Calculated properties

hexagonal Cr5Si3 (P6_3/mcm, no. 193) was studied in r2SCAN+rVV10, where its calculated energy band gap equals 0.0 eV. Experimentally, Cr5Si3 (I4/mcm) has a band gap of 0 eV (metallic, no gap).

SrY2S4 (Fd-3m) was studied in r2SCAN+SOC, where its r2SCAN band gap with spin-orbit coupling equals 2.89 eV. As measured, SrY2S4 (orthorhombic, Pnma) has a band gap of 3.1 eV.

the Ni5Ge3 (0 1 1) surface (C2/c, no. 15) (spin-unpolarized) was studied in r2SCAN meta-GGA, where its surface formation energy equals 1.6 J m-2.

Sr2Zn2Ga3 (C2/m) was studied in r2SCAN meta-GGA, where its average atomic basin volume of strontium from Bader analysis equals 21.6 Å^3, its average atomic basin volume of zinc from Bader analysis equals 25.3 Å^3 and its average atomic basin volume of gallium from Bader analysis equals 25.5 Å^3.

YSc2MgC (P4/mmm, no. 123) was studied in r2SCAN meta-GGA, where its absorption cross section per unit volume of a small sphere in water from 400 to 700 nm equals 17 μm²/μm³ and its absorption cross section per unit volume of a small sphere in water from 700 to 1350 nm equals 5.9 μm²/μm³.

Sc2InO (R-3m) was studied in GGA-PBEsol, where its DOS near E_F (about ±0.2 eV) equals 0.294 states/eV per atom, its mean magnitude of the group velocity on the Fermi surface equals 5.340 10⁵ m/s, its polycrystalline shear modulus in the Voigt-Reuss-Hill approximation equals 72.67 GPa, its modulus of elasticity (Hill average) equals 178.3 GPa, its elastic constant C11 equals 212.1 GPa and its elastic constant C12 equals 51.36 GPa.

Mg3Pt4Ga (I4/mmm, no. 139) was studied in r2SCAN meta-GGA, where its volume per atom equals 15 Å^3/atom.

Within r2SCAN meta-GGA, ZnGeAs2 (Pna21) (remark: doubtful) is found to have a low-frequency dielectric constant of 14.

Within r2SCAN0, Ga2AlTe3 (C2/m) (+2.4% uniaxial strain along [010], other dimensions held) is found to have a calculated energy band gap of 2.6 eV.

Within r2SCAN meta-GGA, YB3O6 (Ibam, no. 72) is found to have a high-frequency relative permittivity of 3.06, an ionic dielectric constant of 5.15, a RI of 1.75, an optical anisotropy Δn of 0.042, a normal-incidence reflectance below the band gap of 0.074 and an electronic dipole polarizability of 9.53 Å³ per formula unit.

CaSn2Te4 (Cmcm, no. 63) was studied in r2SCAN+rVV10, where its reflection dip wavelength λ_dip equals 520 nm and its R at the reflectance dip equals 46 %.

Si-site C (C_Si) in low quartz (SiO2) was studied in r2SCAN with HSE06 band edges, where its ZPL position for electron capture by a center of charge +1 equals 5.76 eV, its Franck–Condon shift for electron capture at charge +1 equals 2.75 eV, its mean phonon energy ħω for electron capture at q = +1 equals 60 meV, its Huang–Rhys factor S (lower bound, electron capture, q = +1) equals 45.9, its classical CC-diagram barrier to nonradiative electron trapping by a defect of charge +1 equals 0.82 eV and its luminescence peak if a centre of charge +1 captures an electron radiatively equals 3.01 eV.

Within r2SCAN+rVV10 with HSE06 band edges, a S-on-As antisite (S_As) in InAsS4 (I-4, no. 82) is found to have a donor level (0/+) above E_v of 1.21 eV, a donor level (0/+) below E_c of 1.73 eV, an acceptor level (-/0) above E_v of 1.58 eV and an acceptor level (-/0) below E_c of 1.36 eV.

BaZnSi (P-6m2, no. 187) was studied in r2SCAN meta-GGA, where its bulk modulus B_0 equals 48 GPa.

Within r2SCAN with HSE06 band edges, a Ca monovacancy (V_Ca) in Ca2Ge7O16 (P-4b2, no. 117) (remark: further charges may be stable) is found to have a ZPL position for electron capture by a center of charge -1 of 3.04 eV, a Franck–Condon shift for electron capture at charge -1 of 1.34 eV, a mean phonon energy ħω for electron capture at q = -1 of 62 meV, a Huang–Rhys factor S (lower bound, electron capture, q = -1) of 21.7, a classical CC-diagram barrier to nonradiative electron trapping by a defect of charge -1 of 0.54 eV and a luminescence peak if a centre of charge -1 captures an electron radiatively of 1.70 eV.

Within HSE06 hybrid DFT, CoS2 (Pnnm) is found to have a calculated E_g (one spin channel) of 2.99 eV.